{"formula": "zinc(II) selenide", "xc": "a model fitted to full electron-phonon transport (PBEsol, on bands fitted to HSE06's, with spin-orbit coupling)", "best power factor with holes, as a mean over directions, by a model fitted to full matrix elements [μW/(cm K²)]": 9.8}
{"formula": "MgIn2SnO6", "sg": "R3", "case": "carriers: holes", "xc": "a model fitted to full electron-phonon transport (PBEsol, on bands fitted to HSE06's)", "best power factor with holes, as a mean over directions, by a model fitted to full matrix elements [μW/(cm K²)]": 16}
{"formula": "CdBeSe2", "sg": "I-42d", "case": "carriers: holes", "xc": "a model fitted to full electron-phonon transport (PBEsol, on bands fitted to HSE06's, with spin-orbit coupling)", "best power factor with holes, as a mean over directions, by a model fitted to full matrix elements [μW/(cm K²)]": 7.9}
{"formula": "ordered W0.5Mo0.5Se2", "sg": "P-6m2", "case": "carriers: holes", "xc": "a model fitted to full electron-phonon transport (PBEsol, on bands fitted to HSE06's, with spin-orbit coupling)", "best power factor with holes, as a mean over directions, by a model fitted to full matrix elements [μW/(cm K²)]": 68}